Crystal  Space group  Theory  Result
Bi₃O₂NBr₂  Imm2  r2SCAN+rVV10  density 8.12 g/cm³; cohesive energy 3.26 eV/atom; states at Fermi level 0.10 per eV per atom
Zr(SCN)₂S  C2/m  r2SCAN+rVV10  volume 22.3 Å³ per atom
NiPtZn₂  I4/mmm  r2SCAN meta-GGA  density 12.31 g/cm³; energy above competing phases -12 meV/atom; cohesive energy 3.77 eV/atom; states at Fermi level 0.28 per eV per atom
In₆P₅As  P3m1  GFN1-xTB (tight binding)  shear modulus (Hill average) 22.65 GPa; Young's modulus (Hill average) 60.91 GPa; elastic constant C11 100.0 GPa; elastic constant C12 50.73 GPa; elastic constant C13 44.79 GPa; elastic constant C33 106.6 GPa
CuHgMn₂O₆  C2/m  r2SCAN meta-GGA  largest atomic moment 2.45 μB; magnetisation 0.40 T
TiNbMoAl5  P4/mmm  DFT-LDA  density of states within about 0.2 eV of the Fermi level 0.608 states/eV per atom
HgSb  Pbca  r2SCAN meta-GGA  density 8.79 g/cm³; energy above competing phases 32 meV/atom; cohesive energy 1.47 eV/atom; states at Fermi level 0.022 per eV per atom
MgGaSn  F-43m  DFT (PBEsol)  formation energy 0.04 eV per atom
Nb8AsSe  Amm2  r2SCAN meta-GGA  density 8.34 g/cm³; energy above competing phases 110 meV/atom; cohesive energy 5.97 eV/atom; states at Fermi level 0.47 per eV per atom
Bi₂SnSe₄  C2/m  HSE06 hybrid DFT  calculated band gap 0.75 eV
Na₁₀Be₄Si₄O₁₇  P-43m  r2SCAN meta-GGA  density 2.83 g/cm³; energy above competing phases 3 meV/atom; cohesive energy 5.25 eV/atom
AlB₃N₄  Pm  rev-vdW-DF2  lattice constant a 4.472 Å; lattice constant b 2.631 Å; lattice constant c 5.221 Å
CaCrS₄  I4₁/amd  RPBE  calculated band gap 0.15 eV
CsIr₂Ge₂  I4/mmm  r2SCAN meta-GGA  density 8.80 g/cm³; cohesive energy 4.85 eV/atom; states at Fermi level 0.54 per eV per atom
MnCl  R-3m  r2SCANh  formation energy -1.15 eV per atom
Ta₂Nb₃  R-3m  r2SCAN meta-GGA  lowest optical phonon at the zone centre (negative if imaginary) 109.4 cm⁻¹